According to DFT-PBEsol, Nb2GaC MAX phase has a cell volume per atom of 14 Å³/atom.
According to DFT (r2SCAN), Cr deposited on AlN(000-1) has an interfacial energy σ of 3.44 J/m2.
At the DFT (r2SCAN) level, TiCrMnAl (space group F-43m) shows an Al 3p PDOS per atom integrated over occupied states of 2.7 and an E_F-referenced center of mass of the occupied Al 3p partial DOS of -2.77 eV.
At the DFT (r2SCAN) level, SrIrCu3 (space group Cmcm) shows a DOS(E_F) of 0.42 per eV per atom.
According to hybrid DFT (HSE06), Cs3Sm2TbSe6 (space group C2/m) (remark: 4f levels left out) has a computed bandgap energy of 2.5 eV.
At the r²SCAN+rVV10 level, a (112) slab of La4As3 (space group I4/mmm) shows a vacuum work function of 3.0 eV.
According to r²SCAN+SOC, MgAg2SiSe4 (space group I-42m) (-3% uniaxial strain parallel to [001]) has a cell volume per atom of 25 Å³/atom.
According to DFT (r2SCAN), ordered Zr0.5Ti0.5Ta2Mo3 (space group C2/m) has a minimum first-shell coordination distance d_min of Ta of 2.767 Å and a first-shell Ta bond distance (max.) of 2.805 Å.
According to hybrid DFT (HSE06), interstitial H in BaV2TeO8 (space group P2_1/c) has a transition level ε(+1/0) measured from the VBM of 1.53 eV and a transition level ε(+1/0) measured down from the CBM of 2.35 eV.
According to DFT-PBEsol, CaMgZn2Al (space group I-4m2) (-1.5% biaxial strain in the (001) plane) (remark: doubtful) has an E(ε) − E(0) of 2.753 meV/atom.
At the DFT (r2SCAN) level, La2Ir4Ga3Sb (space group P-4m2) shows a Bader partial charge averaged over La sites of 1.67 e, a Bader partial charge averaged over Ir sites of -1.26 e, a Bader partial charge averaged over Ga sites of 0.45 e and a Bader partial charge averaged over Sb sites of 0.37 e.
According to r²SCAN+rVV10, SrCaSb (space group I4/mmm) has a modulus of rigidity of 28.3 GPa, an E-modulus of 67.4 GPa, a transverse contraction ratio of 0.19, a ρ_calc of 4.05 g/cm3, a hydrostatic bulk modulus of 36.3 GPa and an elastic anisotropy (universal index) of 0.17.
According to r²SCAN+U, MgVP2O7 (space group P-1) has a m(V) of 2.22 Bohr magnetons.
At the DFT (r2SCAN) level, BaBi2F8 (space group C2/m) shows an energy above hull (E_hull) of 4 meV/atom, an E_coh per atom of 4.30 eV atom⁻¹, a ρ_calc of 7.04 g/cm3 and a ΔE_f with SOC of -2.950 eV atom⁻¹.
At the DFT (r2SCAN) level, Cs4IrSO3 (space group Cm) shows a cell volume per atom of 29 Å³/atom.
According to r²SCAN+U, Sr2CrF8 (space group C2/m) has an effective electron mass in the c direction of 5.8 mₑ.
According to r²SCAN+rVV10, a two-dimensional crystal of CoAlCl6 has an electron affinity χ of 5.5 eV.
At the DFT (r2SCAN) level, TbWN3 (space group P2_1/m) shows a cell volume per atom of 16 Å³/atom.
At the DFT (r2SCAN) level, Zr2Co3Si4 (space group Cmce) shows a DOS(E_F) of 0.46 per eV per atom.
At the OFR2 level, Ir3Sn (space group Pm-3m) (remark: doubtful: it includes the strain energy of another functional's geometry) shows a formation energy per atom of 0.0 eV atom⁻¹.
At the hybrid DFT (HSE06) level, Sb vacancy in Sr2MgSb2 (space group Cmc21) (site 4a at 0 0.44 0.79) shows a transition level ε(+2/+1) measured from the VBM of 0.51 eV, a transition level ε(+2/+1) measured down from the CBM of 0.86 eV, a transition level ε(+1/0) measured from the VBM of 1.34 eV and a transition level ε(+1/0) measured down from the CBM of 0.02 eV.
At the DFT (r2SCAN) level, Co21Ge2B6 (space group Fm-3m) (at 300 K) shows a phonon frequency at which cumulative κ_lat reaches 50% of the total of 70 cm^-1 and a phonon frequency at which cumulative κ_lat reaches 90% of the total of 193 cm^-1.
At the DFT (r2SCAN) level, YTaN2O (space group P2_1/c) shows a cell volume per atom of 12 Å³/atom.
At the DFT (r2SCAN) level, LaY4Pd5 (space group P4/mmm) shows a Bader partial charge averaged over La sites of 1.32 e, a Bader partial charge averaged over Y sites of 1.66 e and a Bader partial charge averaged over Pd sites of -1.59 e.
At the hybrid DFT (HSE06) level, Zr3C2 (space group P-3m1) shows a formation energy per atom of -0.9 eV atom⁻¹.
According to DFT (r2SCAN), Nb14VRu (space group P4/mmm) has a DOS(E_F) of 1.09 per eV per atom.
At the hybrid DFT (HSE06) level, a (010) slab of C7H7MnN7O (space group Cc) (N-terminated, with H, N (out of CN), H (out of CH2), HN (out of CHN), C (out of CHN), CH (out of CH2), C (out of CN), 2 H, C and N beneath, from the bulk band edges) shows a surface ionisation energy of 6.1 eV.
According to hybrid DFT (HSE06), a complex of a La substitutional on Ca and an O substitutional on F in fluorite CaF2 (remark: the host may rearrange around La_Ca–O_F(-2)) has a metastable transition level ε(−1/−2) measured from the VBM of 9.19 eV and a metastable transition level ε(−1/−2) measured down from the CBM of 0.26 eV.
At the DFT (r2SCAN) level, Ag5In2 (space group C2/c) shows a computed bandgap energy of 0.0 eV.
At the DFT-PBEsol level, InGa2Bi3 (space group I-4m2) shows a bulk elastic modulus of 40 GPa.
At the DFT (r2SCAN) level, NbWMn6 (space group Cm) shows a cell volume per atom of 13 Å³/atom.
At the DFT (r2SCAN) level, a (010) slab of β-Rb2C2O4 (RbO-terminated, with C beneath, from the bulk band edges) shows a surface electron affinity χ of 1.8 eV.